Formula; Symmetry; Theory; Remark; Result
Hf4CO; No. 109; MS0; -; "unit cell volume 371.4 Å³; number of formula units Z 4"
Pb3ZnSTe2Se; Pm; HSE12; -; "cell volume V (8 atoms) 248.6 Å³; volume per atom 31.07 Å³"
Co3FeBa2As4; No. 8; r2SCAN meta-GGA; -; "unit cell volume 410.2 Å³; number of formula units Z 2; volume per atom 20.51 Å³"
Ag2PdHf3; No. 123; PET-OMat-S (machine-learned potential); doubtful: it relaxed to a cell whose proportions differ from the given one's by over 8%; "unit-cell volume 116.0 Å³; number of formula units Z 1"
ordered Sc0.5Ga0.5N; No. 123; DFT (PBE); -; "unit cell volume 43.30 Å³; number of atoms in the cell 4"
Al8U3Th; No. 160; r2SCAN meta-GGA; -; cell volume (hexagonal axes, 36 atoms) 726.8 Å³
CsSnBr3; R-3c; MS0; -; "volume of the conventional unit cell (hexagonal axes, 30 atoms) 1183 Å³; volume per atom 39.43 Å³"
MnPdAs; P-62m; SevenNet-0 (machine-learned potential); -; "conventional cell volume (9 atoms) 144.7 Å³; volume per atom 16.07 Å³"
Ta3MnIr4; Cmmm; DFT (PBEsol); -; "unit cell volume (Z = 2) 239.6 Å³; volume per atom 14.97 Å³"
GaScGeO; No. 166; r2SCAN meta-GGA; -; cell volume V (hexagonal axes, Z = 6) 395.7 Å³
HP3-silicon disulfide; -; r2SCAN meta-GGA; -; unit-cell volume (Z = 4) 267.4 Å³
In4GaP4As; I-4m2; WC; -; "unit cell volume 505.9 Å³; number of atoms in the cell 20"
Nb2Se; No. 12; r2SCAN meta-GGA; -; "unit-cell volume (Z = 8) 450.5 Å³; volume per atom 18.77 Å³"
SnGeSb3O10; No. 5; DFT (PBEsol); -; "unit-cell volume 381.5 Å³; number of atoms in the cell 30; volume per atom 12.72 Å³"
CaIn5Al; P4/mmm; r2SCAN meta-GGA; -; "unit cell volume 179.1 Å³; number of atoms in the cell 7"
rhombohedral Cr2S3; R-3; PET-OMat-S (machine-learned potential); not the ground state; "unit-cell volume (hexagonal axes) 511.5 Å³; number of atoms in the cell 30; volume per atom 17.05 Å³"